Calculated properties

r²SCAN gives the 119Sn Mössbauer parameters of cubic Co<sub>4</sub>SnS<sub>8</sub> (F-43m, No. 216) a δ<sub>IS</sub> (Sn, rel. to CaSnO<sub>3</sub> or SnO<sub>2</sub>) of 1.67 mm/s and a Sn quadrupole splitting of 0.00 mm/s.
r²SCAN predicts that the 119Sn Mössbauer parameters of tetragonal Ca<sub>2</sub>Au<sub>3</sub>Ga<sub>4</sub>Sn (P-4m2, No. 115) has a δ<sub>IS</sub> (Sn, rel. to CaSnO<sub>3</sub> or SnO<sub>2</sub>) of 1.97 mm/s, a Sn quadrupole splitting of 0.97 mm/s, an EFG V<sub>zz</sub> (Sn) of -11.7 ×10²¹ V/m² and a tin electric field gradient (EFG) asymmetry parameter of 0.00.